LDA predicts that ordered Hg0.5Zn0.5S [Cm] has a unit cell volume (24 atoms) of 521.1 Å³.
r2SCAN+rVV10 predicts that Cu3Sn2O5 [P4/nmm] has a unit cell volume (20 atoms) of 255.2 Å³.